With r2SCAN with HSE06 band edges, we obtain for a F vacancy defect in Mg2NF (space group #141) a N_unpaired (q = +1) of 0.00, a N_unpaired (q = 0) of 1 and a N_unpaired (q = -1) of 0.00.